First-principles data

Task: estimate the r2SCAN, quasi-harmonic to first order, at constant pressure, with the electrons' part, if any result for NaLiF2 in Fd-3m.
Answer: constant-pressure heat capacity C_p at 300 K computed with the r2SCAN functional 93.2 J/(mol K)